## glassy Si0.467N0.533:H (25 at.% H, ρ = 2.062 g/cm³)
r²SCAN+rVV10 results
remark: a learned potential made the glass
lattice vibrational entropy at room temperature: 1.199 k_B per atom
zero-point vibrational energy: 141 meV per atom

## cubic Cu3In in Pm-3m
GGA-PBEsol results
wavenumber of the lowest-lying optical phonon at the Brillouin zone centre (negative if imaginary): 110.9 cm-1
average linear thermal expansion coefficient at room temperature: 18.45 ppm/°C
mode-averaged Grüneisen parameter at room temperature: 2.476
C_P(T = 300 K): 100.72 J/(mol K)
entropy at 298.15 K: 151.80 J/(mol K)

## tetragonal VCr2 in I4/mmm
GGA-PBEsol results
wavenumber of the lowest-lying optical phonon at the Brillouin zone centre (negative if imaginary): 252.2 cm-1
average linear thermal expansion coefficient at room temperature: 6.250 ppm/°C
in-plane (⊥ c) coefficient of linear thermal expansion at room temperature: 6.210 ppm/°C
α_c at room temperature: 6.332 ppm/°C
mode-averaged Grüneisen parameter at room temperature: 1.522
C_P(T = 300 K): 67.05 J/(mol K)

## tetragonal Zr2WMo in P4mm
PBEsol+DMFT results
electronic specific heat coefficient: 8.832 mJ/(mol K²)